DFT results

phosphorus pentaselenide (space group Fdd2, orthorhombic) | PET-OMAD-S (machine-learned potential) | cell volume V: 1568 Å³ | number of formula units Z: 8 | volume per atom: 27.99 Å³
Rb3OI (space group Pm-3m, cubic) | SevenNet-0 (machine-learned potential) | unit cell volume (5 atoms): 179.1 Å³
Zn3CuS4 (zinc copper sulfide) (space group P-43m, cubic) | GGA-PBEsol | unit cell volume (Z = 1): 149.1 Å³
Mn2Ge (manganese germanide) (space group Fmmm, orthorhombic) | r²SCAN | unit cell volume (12 atoms): 173.3 Å³
CsHgBr3 (space group Pm-3m) | PBE+D3(BJ) | unit cell volume (5 atoms): 176.2 Å³ | volume per atom: 35.24 Å³
Ag2HgSiOTe3 (space group Cm, monoclinic) | MACE-MPA-0 (machine-learned potential) | volume of the conventional unit cell: 475.6 Å³ | number of atoms in the cell: 16
NaCl-type silver chloride | GGA-PBEsol | unit-cell volume (Z = 4): 161.4 Å³ | volume per atom: 20.18 Å³
K3USb2Se6 (space group C2/m, monoclinic) | r2SCAN+rVV10 | unit cell volume: 707.8 Å³ | number of atoms in the cell: 24
Hf6AlSiC4 (space group P-6m2, hexagonal) | revPBE | unit cell volume (Z = 1): 183.3 Å³
2H-MoSe2 (space group P63/mmc) | r2SCAN+D4 | unit cell volume (6 atoms): 127.6 Å³
MgMnSi (magnesium manganese silicide) (space group P4/nmm, tetragonal) | r2SCAN+D3(BJ) (remark: not the ground state) | unit cell volume: 92.69 Å³ | number of atoms in the cell: 6
Pt3Pb2TeS (space group R3m, rhombohedral) | GGA-PBEsol | cell volume V (hexagonal axes, 21 atoms): 459.4 Å³
PbF4 (space group I41/amd) | r²SCAN | volume of the unit cell: 264.5 Å³ | number of atoms in the cell: 20
GeSiO4 (space group C2221, orthorhombic) | rigid-ion Morse (force field) | unit cell volume: 886.7 Å³ | number of formula units Z: 8
B4NPAs2 (space group Pmm2) | GFN1-xTB (tight binding) | unit cell volume: 115.6 Å³ | number of atoms in the cell: 8 | volume per atom: 14.45 Å³
Na2Cu3Ge4O12 (space group P-1, triclinic) | r2SCAN+U | unit-cell volume (Z = 1): 255.6 Å³
TiWSi4 (titanium tungsten silicide) (space group F222, orthorhombic) | r²SCAN | conventional cell volume: 327.7 Å³ | number of formula units Z: 4 | volume per atom: 13.66 Å³
Ni4AuSn5 intermetallic (space group P4/mmm, tetragonal) | MACE-MPA-0 (machine-learned potential) | volume of the unit cell (Z = 1): 177.5 Å³
Li2InAlS4 (lithium indium aluminum sulfide) (space group Pc, monoclinic) | r²SCAN | unit cell volume: 341.4 Å³ | number of formula units Z: 2 | volume per atom: 21.34 Å³
Na2BaGeO4 (space group I-42m, tetragonal) | r²SCAN | unit-cell volume: 236.5 Å³ | number of atoms in the cell: 16 | volume per atom: 14.78 Å³
BaMgLa2O5 (barium magnesium lanthanum oxide) (space group Immm, orthorhombic) | r²SCAN | volume of the conventional unit cell: 279.3 Å³ | number of formula units Z: 2 | volume per atom: 15.52 Å³
erbium disilicide (space group P6/mmm, hexagonal) | PBE0 | cell volume (Z = 1): 55.23 Å³ | volume per atom: 18.41 Å³
TiCu intermetallic (space group P3m1, trigonal) | r²SCAN | unit cell volume: 58.65 Å³ | number of atoms in the cell: 4
Sr3Lu4O9 (space group R3) | r²SCAN | unit cell volume (hexagonal axes): 735.3 Å³ | number of atoms in the cell: 48 | volume per atom: 15.32 Å³